First-principles data

## Zr6AgIn5 (No. 65)
DFT-r2SCAN results
Vzz at the Ag nucleus: -4.95 ×10²¹ V/m²
EFG asymmetry parameter η at the Ag site: 0.15